Simulation summary

the study of a defect (r2SCAN+rVV10, against HSE06's band edges) run on AcH2I [P-3m1], Sb_I center finished: ΔH_f of the defect at E_F = E_VBM + E_g/2 in its most favorable growth limit = 3.57 eV
the study of a defect (r2SCAN, against HSE06's band edges, with one trapped carrier's self-interaction removed) run on La3Sb5O12 [I-43m], Mg_Sb center finished: ΔH_f of the defect at E_F = E_VBM + E_g/2 in its most favorable growth limit = 1.57 eV, defect formation energy E_f (most stable site, E_F at mid-gap, growth conditions favoring the defect) = 0.89 eV
the study of a defect (r2SCAN+rVV10, against HSE06's band edges) run on Hg2Cd2ZnSe5 [I-4m2], H_i center finished: ΔH_f of the defect at E_F = E_VBM + E_g/2 in its most favorable growth limit = 0.98 eV
the study of a defect (r2SCAN, against HSE06's band edges, with one trapped carrier's self-interaction removed) run on M'-LuTaO4 [P2/c], Sr on Lu's site finished: ΔH_f of the defect at E_F = E_VBM + E_g/2 in its most favorable growth limit = 0.49 eV